1. FePtAuCu (space group I-4m2): vdW-DF2 unit cell volume (8 atoms) 128.4 Å³, volume per atom 16.05 Å³
2. Cl$_{8}$InTa (space group P2): PBE+D3(BJ) unit-cell volume (Z = 1) 275.6 Å³